ditungsten boride in I4/mcm, #140 by PET-OMAD-S (machine-learned potential) → unit cell volume (Z = 4) 145.9 Å³
AgSc$_2$InTe$_4$ in Cmcm, #63 by r2SCAN+rVV10 → unit cell volume (Z = 4) 907.2 Å³
LiPt$_2$ in Fd-3m, #227 by DFT-PBE → unit cell volume 411.4 Å³, number of atoms in the cell 24
Nb$_4$GeC$_2$Sb in P-6m2, #187 by DFT (r2SCAN) → unit cell volume (8 atoms) 121.2 Å³
Ge$_2$Si$_{11}$C in Imm2, #44 by DFT-PBEsol → unit cell volume (Z = 2) 524.6 Å³
SnSTe in P-3m1, #164 by r2SCAN+rVV10+SOC → unit cell volume (Z = 2) 165.6 Å³
VSn$_2$TaO$_8$ in Immm, #71 by hybrid DFT (HSE06) → unit cell volume (48 atoms) 554.4 Å³
BaGa in P6$_3$/mmc, #194 by PET-MAD-S 1.6 (machine-learned potential) → unit cell volume (Z = 2) 143.0 Å³
SbTl3 in Pm-3m by MACE-MPA-0 (machine-learned potential) → unit cell volume (4 atoms) 122.9 Å³
CaNbO3 in R-3m by MACE-MPA-0 (machine-learned potential) → unit cell volume (hexagonal axes, Z = 3) 197.5 Å³, volume per atom 13.17 Å³
Cu$_2$InGaS$_4$ in I-4, #82 by MACE-MPA-0+D3(BJ) (machine-learned potential) → unit cell volume 315.8 Å³, number of atoms in the cell 16
PdTe$_2$O$_5$ in P-42$_1$m, #113 by HSE06+D3 → unit cell volume (16 atoms) 248.2 Å³, volume per atom 15.51 Å³
Cs$_2$AuIrCl$_6$ in Fm-3m, #225 by SevenNet-l3i5 (machine-learned potential) → unit cell volume (40 atoms) 1115 Å³
Mo$_2$WRh$_5$ in Amm2, #38 by rev-vdW-DF2 → unit cell volume (16 atoms) 230.9 Å³
SrYCoMnO6 in P-1 by r2SCAN+U → unit cell volume (20 atoms) 222.8 Å³
HfTiN2 in P-6m2 by DFT (r2SCAN) → unit cell volume 42.27 Å³, number of atoms in the cell 4
Hg$_2$GeSiAs$_4$ in Fmm2, #42 by DFT-PBEsol → unit cell volume 795.2 Å³, number of atoms in the cell 32
Pd$_2$Au$_2$Zn in I4/mmm, #139 by DFT (r2SCAN) → unit cell volume 155.4 Å³, number of atoms in the cell 10, volume per atom 15.54 Å³
Y$_2$Sc$_2$Ge$_2$N in I4/mmm, #139 by DFT (r2SCAN) → unit cell volume 279.5 Å³, number of formula units Z 2
LuUCu$_4$Si$_4$ in P4/mmm, #123 by DFT (r2SCAN) → unit cell volume 154.2 Å³, number of atoms in the cell 10
Zr$_2$SnO$_5$ in P2$_1$/c, #14 by DFT (r2SCAN) → unit cell volume 427.5 Å³, number of formula units Z 4
Bi2MnTe4 in R-3m by RPBE (remark: it relaxed far from the starting structure) → unit cell volume (hexagonal axes) 831.2 Å³, number of atoms in the cell 21
Cu2WO4 in I41/amd by r2SCAN+U+rVV10 → unit cell volume (28 atoms) 392.8 Å³, volume per atom 14.03 Å³
Au2Rh2Ge2Se5S3 in Cm by hybrid DFT (HSE06) → unit cell volume 564.5 Å³, number of formula units Z 2
Ni$_3$Zn$_4$ in P6$_3$/m, #176 by DFT (r2SCAN) → unit cell volume (Z = 2) 167.2 Å³
PbZnSbF in P4/nmm by DFT (r2SCAN) → unit cell volume (Z = 2) 174.3 Å³
Ga$_3$AlN$_3$P in P3m1, #156 by DFT (LDA) → unit cell volume 101.8 Å³, number of formula units Z 1
La$_4$Ga$_2$O in I4/mmm, #139 by DFT (r2SCAN) → unit cell volume 389.5 Å³, number of formula units Z 2
Ta$_2$Au$_6$Al in C2/m, #12 by DFT (r2SCAN) → unit cell volume 306.7 Å³, number of atoms in the cell 18
CaCuSi in P6$_3$/mmc, #194 by DFT (r2SCAN) → unit cell volume 120.5 Å³, number of formula units Z 2
alpha-lithia by PBEsol0 → unit cell volume 93.65 Å³, number of atoms in the cell 12
tantalum(V) oxide in Pmmn, #59 by MACE-MPA-0 (machine-learned potential) → unit cell volume (14 atoms) 198.8 Å³